Computed values

We ran DFT-r2SCAN on Ti4Ni3Pd2 in C2/m, #12 and found that its Ti 3d electron count per atom (filled states) is 2.9, its Ti 3d-band center vs. E_F (occupied states) is -2.04 eV, its Ni 3d electron count per atom (filled states) is 8.8, its Ni 3d-band center vs. E_F (occupied states) is -2.09 eV, its Pd 4d electron count per atom (filled states) is 9.2 and its Pd 4d-band center vs. E_F (occupied states) is -4.17 eV.
We ran DFT-r2SCAN on the 193Ir Mössbauer spectrum of MgIr2Zn3Si2 in P3m1, #156 and found that its site-averaged isomer shift δ_IS (rel. to Ir metal) is 0.63 mm/s.
When AgZnGaPo3 in Cm, #8 is calculated with r2SCAN+rVV10, the D_calc is 7.38 g/cc, the energy relative to competing phases is 53 meV atom⁻¹, the energy of cohesion is 2.67 eV per atom and the DOS at the Fermi level is 0.02 per eV per atom.
We ran derived from AMSET without the carriers' screening of phonons (r2SCAN's bands fitted to HSE06's, with spin-orbit coupling), and from the phonons' Boltzmann equation (r2SCAN) on Ge3P4 in I-42m (temperature: 300) and found that its n-type zT_max at 600 K with κ_lat extrapolated from 300 K is 0.13.
We ran DFT-r2SCAN on ScInO3 in P63/mmc, #194 and found that its net magnetization is 0.00 μ_B/atom.
When MnTeO3 in Pnma, #62 is calculated with r2SCAN+U, the d_NN(Te–O) is 1.90 Å and the d_NN(Mn–O) is 2.18 Å.
We ran r2SCAN+U on Tl2ZnV3F12 in C2/m, #12 and found that its V 3d electron count per atom (filled states) is 3.1, its V 3d-band center vs. E_F (occupied states) is -2.81 eV, its F 2p electron count per atom (filled states) is 5.6 and its F 2p-band center vs. E_F (occupied states) is -6.42 eV.
When Ni3C in R-3c is calculated with r2SCAN, from the optical spectrum, the plasma frequency ω_p of the free electrons is 3.69 eV.
When the CoSi (111) [P213]/ZnO (10-10) [P63mc] interface is calculated with r2SCAN+rVV10, the minimum interfacial distance is 1.66 Å and the interface dipole barrier is 0.31 eV.
When PuSe2Cl4 in P-1, #2 is calculated with r2SCAN+rVV10, the formation energy from the elements is -1.40 eV per atom.
When Pd5Te in C2/m, #12 is calculated with DFT-r2SCAN, the absorptive part of the interband relative permittivity at 0.5 eV is 58, the absorptive part of the interband relative permittivity at 0.75 eV is 40, the absorptive part of the interband relative permittivity at 1 eV is 39, the absorptive part of the interband relative permittivity at 1.25 eV is 31, the absorptive part of the interband relative permittivity at 1.5 eV is 26 and the absorptive part of the interband relative permittivity at 2 eV is 18.
When Sc8Ni2Ru in C2/m, #12 is calculated with DFT-r2SCAN, the elastic stiffness constant C11 is 117 GPa, the elastic stiffness constant C12 is 63.7 GPa, the elastic stiffness constant C13 is 63.9 GPa, the elastic stiffness constant C22 is 126 GPa, the elastic stiffness constant C23 is 61.5 GPa and the elastic stiffness constant C33 is 129 GPa.